Computed values

DFT (r2SCAN) predicts that SrZnO₂ (P3₁21) has a ν of the strongest IR band of 299 cm⁻¹, an integrated intensity of the strongest infrared absorption band of 679 km/mol, a sum of IR intensities of 2106 km/mol and a frequency of the highest polar LO mode of 644 cm⁻¹. DFT (r2SCAN) gives Y₂ZrPd₃Al₃ (Amm2) a modulus of elasticity in shear of 38.3 GPa, a modulus of elasticity in tension of 103 GPa, a negative ratio of transverse to axial strain of 0.35, a volumetric mass density of 6.45 g/cm^3, a bulk modulus of elasticity of 112 GPa and an elastic anisotropy (universal index) of 1.4. r²SCAN+U predicts that FeV(PO₄)₂ (P1) has a formation enthalpy of -2.37 eV atom⁻¹. hybrid DFT (HSE06) gives ordered NaBr₀.₇₅Cl₀.₂₅ (Pm3̄m) a calculated band gap of 5.53 eV. DFT (r2SCAN) predicts that Hf2Pd3Cu3 (R32) has a formation enthalpy of -0.50 eV atom⁻¹. DFT (r2SCAN) predicts that Fe₃Pt (I4/mmm) has a DOS(E_F) (with SOC) of 0.54 per eV per atom and a spin-orbit-corrected cohesive energy E_coh of 4.89 eV atom⁻¹. hybrid DFT (HSE06) predicts that Ce₂MnO₂S₂ (C2/m) has a calculated smallest valence-to-conduction band separation at the same k-point of 2.98 eV. DFT (r2SCAN) gives SrV₂O₆ (C2/c) an average QTAIM charge of Sr of 1.70 e, an average QTAIM charge of V of 2.28 e and an average QTAIM charge of O of -1.04 e. r²SCAN+U predicts that SnMoF₆ (C2/m) has a modulus of the Mo atomic spin moment with SO coupling of 1.10 Bohr magnetons and a net spin magnetisation including spin-orbit coupling of 2.00 μB per formula unit. DFT (r2SCAN) predicts that V2Ni5Rh2 (P-1) has a maximum ρλ over the transport axes of 17.0 ×10⁻¹⁶ Ω m². DFT (r2SCAN) gives SrCdB₂O₅ (C2/c) (at 300 K) an a-axis phonon thermal conductivity κ_ph of 2.5 W/(m K), a lattice thermal conductivity along the b axis of 2.3 W/(m K) and a κ_L along c of 2.0 W/(m K). DFT-PBEsol predicts that CaAlGaPo4 (I222) has a volume per atom of 32.5 Å3/atom. DFT (r2SCAN) predicts that LiTaTeO6 (R3) has a volume per atom of 11.3 Å3/atom. DFT (r2SCAN) predicts that Pd5SnTe (P4/mmm) has a DOS at E_F of 0.63 per eV per atom. DFT (r2SCAN) predicts that RbZnP₃O₉ (R32) has a first-neighbor distance r(P–O) of 1.49 Å, a first-neighbor distance r(Zn–O) of 2.08 Å and a first-neighbor distance r(Rb–O) of 2.98 Å. DD-RSH-CAM predicts that Ni on Zn's site in CuZn2AlS4 (I-42m) has a (0/+) defect level above the top of the valence band of 0.88 eV, a (0/+) defect level below the bottom of the conduction band of 3.06 eV, a (-/0) defect level above the top of the valence band of 3.40 eV and a (-/0) defect level below the bottom of the conduction band of 0.54 eV. r²SCAN+rVV10 predicts that RbNaTiS3 (Cmcm) has an average QTAIM charge of Rb of 0.84 e, an average QTAIM charge of Na of 0.85 e, an average QTAIM charge of Ti of 1.84 e and an average QTAIM charge of S of -1.18 e. PET-OMat-S (machine-learned potential) predicts that Ba₂Au (P3̄m1) (+3% shear strain between [11-20] and [0001]) has a strain energy E_s of -1.314 meV per atom and a τ_shear of -0.026 GPa. isotropic Eliashberg theory in PBEsol predicts that LaBi₂ (C2/m) has a superconducting critical temperature T_c from the isotropic Eliashberg equations of 0.1 K. DFT-PBEsol gives a (1 1 2̄)-oriented surface of TiV₅ (C2/m) a WF of 4.72 eV. hybrid DFT (HSE06) gives chalcopyrite ZnSiN₂ (+2% biaxial strain in the (110) plane) a lowest optical phonon frequency at Γ (imaginary shown as negative) of 178.5 cm⁻¹. hybrid DFT (HSE06) predicts that Ag₃SbTe₃ (R3̄) has a calculated band gap of 0.92 eV. DFT (r2SCAN) gives Ca₃RuC₄ (C2/m) an absorption cross section per particle volume (C_abs/V) for a small sphere immersed in water, 400 to 700 nm of 18 μm²/μm³ and an absorption cross section per particle volume (C_abs/V) for a small sphere immersed in water, 700 to 1350 nm of 5.4 μm²/μm³. optB88-vdW gives a (1 0 0)-oriented surface of BaInP (Pnma) (15.2 Å film) a WF of 3.29 eV. DFT (r2SCAN) gives ScFe6Sn6 (P6/mmm) an upper limit of the phonon spectrum of 256 cm⁻¹, a ⟨ω_ph⟩ of 160 cm⁻¹, a Debye characteristic temperature from the first moment of the phonon spectrum of 306 K, a largest gap in the vibrational density of states (VDOS) of 0 cm⁻¹, a vibrational zero-point energy of 29.7 meV per atom and a specific heat capacity at constant volume c_V (T = 298 K) of 0.281 kJ/(kg K). DFT (r2SCAN) predicts that a configurationally random alloy of Zr₀.₇₅Sc₀.₂₅Ge₂ (Cmcm) has a ΔH_mix of -11.9 meV per atom, a regular-solution interaction parameter of -0.191 eV per shared site, a volumetric mass density of 6.82 g/cm^3 and a deviation from Vegard's law, (V − V_Vegard)/V_Vegard of -0.3 %. DFT (r2SCAN) predicts that Ca3Mg2Al (Cmmm) has a R at λ = 450 nm of 58 %, a R at λ = 550 nm of 59 %, a R at λ = 633 nm of 58 % and a R at λ = 650 nm of 58 %. r²SCAN + spin-orbit coupling predicts that mobile holes (h⁺) in Ag₂MgGeO₄ (I4̄) (remark: The undoped crystal's own electrons and holes change the coefficient by 10 μV/K or more up to 10¹⁸ per cm³ at 600 K and up to 10²⁰ at 900 K, and the second set's often at heavier doping and lower temperature too. Those values, of which some even have their sign reversed, hang on the gap, and on giving electrons and holes the same relaxation time. r2SCAN usually makes a gap too narrow. HSE06 gives these bands a gap of 1.93 eV) has a Seebeck coefficient (1e+18 cm⁻³ doping, 900 K) of -353 μV/K, a Seebeck coefficient (1e+19 cm⁻³ doping, 900 K) of 119 μV/K, a Seebeck coefficient (1e+20 cm⁻³ doping, 900 K) of 437 μV/K and a Seebeck coefficient (1e+21 cm⁻³ doping, 900 K) of 247 μV/K. AM05 gives RuRhCo₄ (C2/m) a net magnetization of 1.34 μB per atom. DFT (r2SCAN) gives a (1 1 1)-oriented surface of TaCu₃ (Fm3̄m) a WF of 4.91 eV. r²SCAN+rVV10 gives Sr8RhAg2 (C2/m) a bulk modulus of elasticity of 15.4 GPa. DFT (r2SCAN) gives In substituting for Si at the Ti₅Si₃(101̄1)/Si(001) interface (1.69×10¹⁴ per cm²) (remark: another sort of site lies lower; an idealized interface; this method failed its lab check) an electron Schottky barrier height of 0.45 eV and a hole Schottky barrier height of 0.33 eV.